First-principles data

According to DFT (r2SCAN), AlIrRhHf in F-43m, No. 216 has a free-carrier plasma frequency of 4.58 eV, an rms electron group velocity at E_F of 4.34 ×10⁵ m/s, an electrical resistivity times electron MFP of 11.3 ×10⁻¹⁶ Ω m² and a spin polarisation of the current of 20 %.
According to DFT (r2SCAN), Ir₄RhW₅ in P4/mmm, No. 123 has a free-carrier plasma frequency of 6.92 eV, an rms electron group velocity at E_F of 8.20 ×10⁵ m/s, an electrical resistivity times electron MFP of 8.68 ×10⁻¹⁶ Ω m², a minimum plasma frequency of 5.72 eV, a max. plasma freq. of 7.45 eV and a ρλ along the most favorable axis of 7.47 ×10⁻¹⁶ Ω m².